DFT results

Ti₂SSe₃ (space group Pm, #6), uniaxially strained by -3% along [100]; PBEsol+DMFT; Sommerfeld coefficient γ: 2.652 mJ/(mol K²)